With GFN1-xTB (tight binding), we obtain for Nb3MoS7Se [P3m1] a cell volume V of 201.3 Å³, a number of atoms in the cell of 12 and a volume per atom of 16.77 Å³.